Ba4Sc3O10 (space group I4/mmm); r²SCAN; occupation n_5p per Ba atom 5.9; occupied Ba 5p band centre relative to EF -10.45 eV; occupation n_3d per Sc atom 1.3; occupied Sc 3d band centre relative to EF -2.08 eV; occupation n_2p per O atom 5.1; occupied O 2p band centre relative to EF -1.47 eV
Y4FeGa12 (space group Im-3m, no. 229); r²SCAN; occupation n_4d per Y atom 2.4; occupied Y 4d band centre relative to EF -2.74 eV; occupation n_3d per Fe atom 6.8; occupied Fe 3d band centre relative to EF -2.70 eV; occupation n_4s per Ga atom 1.1; occupied Ga 4s band centre relative to EF -6.37 eV
PrNiGe3 (space group Cmmm, no. 65); r²SCAN; occupation n_4p per Ge atom 2.7; occupied Ge 4p band centre relative to EF -3.35 eV
Y3Ni4Ga4 (space group Immm); r²SCAN; occupation n_4p per Ga atom 2.4; occupied Ga 4p band centre relative to EF -2.79 eV
ZrNi4Ga (space group F-43m); r²SCAN; occupation n_4p per Ga atom 2.5; occupied Ga 4p band centre relative to EF -3.99 eV
NbRuPtGa (space group I-4m2, no. 119); r²SCAN; occupation n_4d per Nb atom 4.1; occupied Nb 4d band centre relative to EF -3.45 eV; occupation n_4d per Ru atom 7.4; occupied Ru 4d band centre relative to EF -2.64 eV; occupation n_5d per Pt atom 8.8; occupied Pt 5d band centre relative to EF -4.46 eV
Zr3InC (space group Cmcm, no. 63); r²SCAN; occupation n_2p per C atom 3.3; occupied C 2p band centre relative to EF -3.14 eV
Sc3Bi2Te (space group Fddd, no. 70); r2SCAN+rVV10; occupation n_5s per Te atom 1.7; occupied Te 5s band centre relative to EF -12.75 eV; occupation n_5p per Te atom 4.7; occupied Te 5p band centre relative to EF -4.43 eV
AgPbBiBr6 (space group P-31c, no. 163); r2SCAN+rVV10; occupation n_4d per Ag atom 9.9; VBM-referenced center of mass of the occupied Ag 4d partial DOS -2.04 eV; occupation n_6s per Pb atom 2.0; VBM-referenced center of mass of the occupied Pb 6s partial DOS -7.02 eV; occupation n_6p per Pb atom 1.3; occupation n_6s per Bi atom 2.0
RbEuGeS4 (space group P21, no. 4); r2SCAN+rVV10; occupation n_4p per Rb atom 6.0; occupied Rb 4p band centre relative to EF -10.01 eV; occupation n_5d per Eu atom 1.7; occupation n_4f per Eu atom 6.4; occupied Eu 4f band centre relative to EF -1.06 eV; occupation n_4s per Ge atom 1.1
SrPuGe (space group P4/nmm, no. 129); r²SCAN; occupation n_4p per Ge atom 3.3; occupied Ge 4p band centre relative to EF -1.67 eV
Na2LiGaI4 (space group P2/m); r2SCAN+rVV10; occupation n_4s per Ga atom 2.0; VBM-referenced center of mass of the occupied Ga 4s partial DOS -3.33 eV; occupation n_4p per Ga atom 1.1; occupation n_5p per I atom 5.5; VBM-referenced center of mass of the occupied I 5p partial DOS -2.19 eV
BaIn2Sn2 (space group I4/mmm); r²SCAN; occupation n_5p per Ba atom 6.0; occupied Ba 5p band centre relative to EF -14.68 eV; occupation n_5s per In atom 1.3; occupied In 5s band centre relative to EF -5.34 eV; occupation n_5p per In atom 1.9; occupied In 5p band centre relative to EF -3.71 eV
Sr3InAlSn2 (space group Imm2, no. 44); r²SCAN; occupation n_5s per In atom 1.2; occupied In 5s band centre relative to EF -6.11 eV; occupation n_5p per In atom 2.6; occupied In 5p band centre relative to EF -2.39 eV; occupation n_3p per Al atom 2.6; occupied Al 3p band centre relative to EF -2.57 eV
Rb4La3AcTe8 (space group R-3m, no. 166); r2SCAN+rVV10; occupation n_5f per Ac atom 0.4; VBM-referenced center of mass of the occupied Ac 5f partial DOS -1.91 eV; occupation n_5s per Te atom 1.7; VBM-referenced center of mass of the occupied Te 5s partial DOS -9.48 eV; occupation n_5p per Te atom 4.8; VBM-referenced center of mass of the occupied Te 5p partial DOS -1.13 eV
Ba2Ir3As4 (space group Fmmm, no. 69); r²SCAN; occupation n_4p per As atom 3.8; occupied As 4p band centre relative to EF -3.85 eV
Ta4V2Ge3C3 (space group C2/c, no. 15); r²SCAN; occupation n_5d per Ta atom 4.0; occupied Ta 5d band centre relative to EF -3.82 eV; occupation n_3d per V atom 3.9; occupied V 3d band centre relative to EF -2.62 eV; occupation n_4s per Ge atom 1.4; occupied Ge 4s band centre relative to EF -9.29 eV
Sc2HfNi4Si4 (space group Immm, no. 71); r²SCAN; occupation n_3p per Si atom 3.2; occupied Si 3p band centre relative to EF -3.52 eV
Sc8SiAs3Te4 (space group R-3m, no. 166); r²SCAN; occupation n_4p per As atom 4.1; occupied As 4p band centre relative to EF -3.38 eV; occupation n_5s per Te atom 1.7; occupied Te 5s band centre relative to EF -12.34 eV; occupation n_5p per Te atom 4.7; occupied Te 5p band centre relative to EF -3.95 eV
Mg2SnCl6 (space group P-31m); r2SCAN+rVV10; occupation n_5s per Sn atom 2.0; VBM-referenced center of mass of the occupied Sn 5s partial DOS -4.44 eV; occupation n_5p per Sn atom 1.2; occupation n_3p per Cl atom 5.7; VBM-referenced center of mass of the occupied Cl 3p partial DOS -2.61 eV
La3Ag2In (space group P-3m1); r²SCAN; occupation n_5d per La atom 2.2; occupied La 5d band centre relative to EF -1.73 eV; occupation n_4f per La atom 0.1; occupied La 4f band centre relative to EF -1.31 eV; occupation n_4d per Ag atom 9.7; occupied Ag 4d band centre relative to EF -4.96 eV
Ba6PtAs2 (space group C2/m, no. 12); r2SCAN+rVV10; occupation n_5p per Ba atom 6.0; occupied Ba 5p band centre relative to EF -14.28 eV; occupation n_5d per Pt atom 9.5; occupied Pt 5d band centre relative to EF -3.07 eV; occupation n_4s per As atom 1.8; occupied As 4s band centre relative to EF -9.71 eV
Am4S7 (space group P-42m); r²SCAN; occupation n_6d per Am atom 2.0; occupation n_5f per Am atom 6.4; occupied Am 5f band centre relative to EF -0.80 eV; occupation n_3p per S atom 4.3; occupied S 3p band centre relative to EF -2.93 eV
KIBrF (space group R3m, no. 160); r2SCAN+rVV10; occupation n_3p per K atom 6.0; VBM-referenced center of mass of the occupied K 3p partial DOS -12.38 eV; occupation n_5p per I atom 4.6; VBM-referenced center of mass of the occupied I 5p partial DOS -1.59 eV; occupation n_4p per Br atom 5.4; VBM-referenced center of mass of the occupied Br 4p partial DOS -2.06 eV